First-principles data

* SrMo2O2(P2O7)2 (P21/c): r2SCAN+U vibrational free energy (50 K) 92 meV/atom, vibrational free energy (100 K) 91 meV/atom, vibrational free energy (200 K) 83 meV/atom, vibrational free energy (298 K) 68 meV/atom, vibrational free energy (600 K) -6 meV/atom, vibrational free energy (1000 K) -157 meV/atom
* CaPb2 (I41/amd): r2SCAN+rVV10 net moment 0.0 μB/atom
* Sr2Pt4AuAs3 (P-4m2): r²SCAN absorption of a small sphere in water (400 to 700 nm) 20 μm²/μm³, absorption of a small sphere in water (700 to 1350 nm) 8.2 μm²/μm³
* Sc5Zr3 (Cmmm): r²SCAN resistivity times mean free path along worst axis 28.7 ×10⁻¹⁶ Ω m²